{"formula": "VN2F4", "sg": "P-1, no. 2", "xc": "LDA", "unit cell volume [Å³]": 87.97, "number of formula units Z": 1}
{"formula": "thallium bismuth oxide (TlBiO2)", "sg": "I-4, no. 82", "xc": "r²SCAN", "unit cell volume (32 atoms) [Å³]": 652.2}
{"formula": "KLiPdCl6", "sg": "P312", "xc": "PBEsol", "unit cell volume (9 atoms) [Å³]": 235.7}
{"formula": "hafnium rhodium germanide (HfRhGe)", "sg": "Pnma, no. 62", "xc": "r²SCAN", "unit cell volume (Z = 4) [Å³]": 196.2}
{"formula": "titanium tin oxide (TiSn2O6)", "sg": "P4_2/mnm, no. 136", "xc": "r2SCAN+U+rVV10", "unit cell volume [Å³]": 206.5, "number of atoms in the cell": 18}
{"formula": "W3S8O", "sg": "Cmmm, no. 65", "xc": "PET-MAD-S 1.6 (machine-learned potential)", "unit cell volume [Å³]": 618.8, "number of formula units Z": 2}
{"formula": "Mg2Cd2S2TeSe", "sg": "P4/mmm", "xc": "PBEsol", "unit cell volume (8 atoms) [Å³]": 172.6}
{"formula": "Zr-Ni-Cd-Al compound ZrNiCdAl", "sg": "P-6m2, no. 187", "xc": "SevenNet-0 (machine-learned potential)", "unit cell volume [Å³]": 141.7, "number of atoms in the cell": 8, "volume per atom [Å³]": 17.71}